Simulation summary

We ran PET-OMat-S (machine-learned potential) on D023 ZrAl3 (space group I4/mmm) and found that its cell volume (Z = 4) is 279.3 Å³.
When P (space group Pa-3) is calculated with r2SCAN+D3(BJ), the cell volume (8 atoms) is 280.0 Å³.
We ran HSE06+D3(BJ) on Hf3S4Te2 (space group C2/m) and found that its cell volume (Z = 2) is 440.4 Å³.
When KCsF2 (space group P4/mmm) is calculated with PET-OMat-S (machine-learned potential), the cell volume is 99.56 Å³ and the number of formula units Z is 1.
When MgCaLi2P2O8 (space group P-3) is calculated with SevenNet-0 (machine-learned potential), the cell volume is 150.4 Å³ and the number of formula units Z is 1.
We ran mBEEF on In2AlBAs4 (space group Amm2) and found that its cell volume is 366.4 Å³ and its number of formula units Z is 2.
When RuFeMn2 (space group P4/mmm) is calculated with r²SCAN, the cell volume (4 atoms) is 53.20 Å³.
We ran r²SCAN on CrVSi4 (space group P4/mmm) and found that its cell volume is 72.42 Å³ and its number of formula units Z is 1.
We ran PET-OMat-S (machine-learned potential) on VAlBa2O6 (space group Pmm2) and found that its cell volume is 127.5 Å³ and its number of atoms in the cell is 10.
When ZrMg6Y (space group P4/mmm) is calculated with r²SCAN, the cell volume (8 atoms) is 189.6 Å³.
When SnCa (space group Cmcm) is calculated with GGA-PBEsol, the cell volume is 234.9 Å³ and the number of atoms in the cell is 8.
When MgP2 (space group Pna21) is calculated with DFT-LDA, the cell volume is 267.7 Å³, the number of atoms in the cell is 12 and the volume per atom is 22.31 Å³.